Calculated properties

BiAlTeO6 (#149) by r2SCAN => frequency of the highest phonon mode 760 1/cm, highest LO phonon frequency at Γ 756 1/cm, mean phonon frequency 394 1/cm, Debye temp. (from avg. phonon frequency) 757 K, largest phonon band gap 9 1/cm, energy of zero-point lattice vibrations 73.3 meV per atom
KAuThSe3 (potassium gold thorium selenide) (#63) by r2SCAN with spin–orbit coupling => spin-orbit-induced spin splitting in the valence band 0.00 meV, k-linear spin-splitting coefficient of the valence band 0.00 eV Å, conduction-band spin splitting 0.00 meV, conduction band spin splitting parameter α_c 0.00 eV Å
fluorite-type SrCl2 (#225), conduction electrons by HSE06 with spin–orbit coupling => maximum PF/τ at 300 K 10 ×10¹⁰ W/(m K² s), maximum PF/τ at 600 K 33 ×10¹⁰ W/(m K² s), maximum PF/τ at 900 K 59 ×10¹⁰ W/(m K² s)
C13H19NO3 (#4) by r2SCAN+rVV10 => mean Bader charge on carbon atoms 0.22 e, mean Bader charge on hydrogen atoms 0.10 e, mean Bader charge on oxygen atoms -1.19 e, mean Bader charge on nitrogen atoms -1.06 e
cubic LaMn7O12, at 2 GPa by PBEsol+DMFT => largest persistent d-electron local moment in the paramagnet 3.957 μ_B, max. d-shell μ_inst 4.035 μ_B
Sc3Sb2Te (#164) by MACE-MPA-0 (machine-learned potential) => lowest optical phonon frequency at Γ (imaginary shown as negative) 84.85 1/cm
IrCo2GeSi2 (#99) by r2SCAN => enthalpy of formation -0.16 eV per atom
CaEuU2O8 (calcium europium uranium oxide) (#166) by r2SCAN => DOS at E_F with SOC 0.66 per eV per atom
ordered Sr0.8Ca0.2O (#87) by MACE-MPA-0 (machine-learned potential) (remark: without LO-TO splitting) => maximum zone-center phonon frequency (no LO-TO splitting) 353 1/cm
Ta5Al2Sn (Fmmm) by r2SCAN => nearest-neighbour Ta–Ta distance 2.52 Å, nearest-neighbour Al–Al distance 2.58 Å, closest Ta–Al contact distance 2.68 Å, closest Ta–Sn contact distance 2.84 Å
TiRuSi (titanium ruthenium silicide) (#46) by r2SCAN => theoretical density 6.95 g/cm^3
Pd4Pt4Sb (palladium platinum antimonide) (#139) by r2SCAN => unscreened Drude ħω_p 5.09 eV, minimum Drude plasma frequency over polarization directions 4.91 eV, first (lowest) plasmon energy 23.63 eV, plasmonic quality factor −ε_1/ε_2 at 633 nm 0.53, percentage of solar radiation absorbed by an opaque slab 29 %, luminous transmittance T_lum for a 10 nm thin film 20 %
Na5TlBr6 (sodium thallium bromide) (#12) by r2SCAN+rVV10 => electron effective mass m_n* (density of states) 1.4 m₀, electron effective density of states (Nc) at 300 K 4e+19 cm⁻³, energy of the next conduction band above the lowest one 0.49 eV, hole mass 2.2 m₀, DOS effective mass m*_DOS (holes) 4.2 m₀, effective density of states in the valence band at 300 K 2.2e+20 cm⁻³
Pt4HgSn7 (P-43m) by r2SCAN => enthalpy of formation -0.41 eV per atom
TeS2 (#43) by r2SCAN => lowest optical phonon frequency at Γ (imaginary shown as negative) 70.78 1/cm, mean electronic dielectric constant ε_∞ 9.239, long-wavelength index of refraction (isotropic average) 3.040
Nd(IO3)3 (#14), Vac_O center, site 4e at 0.33 0.59 0.88, in equilibrium with the phases into which the crystal would decompose by r2SCAN with HSE06 band edges (remark: further charges may be stable) => formation energy at the VBM for charge state +2 -2.00 eV, formation energy at the VBM for charge state +1 -0.23 eV, formation energy at the VBM for charge state 0 1.57 eV